DFT results

monoclinic NaO3Ru (P2_1/m, monoclinic) was studied in r2SCAN, where its ρ equals 4.841 g/cm^3, its average distance from each atom to its closest neighbor equals 1.960 Å, its a equals 6.225 Å, its unit cell dimension b equals 3.003 Å, its lattice constant c equals 6.526 Å and its β angle of the conventional unit cell equals 104.7 deg.